First-principles data

GdIr2Ge2 in P4/nmm by r2SCAN → calculated band gap 0.00 eV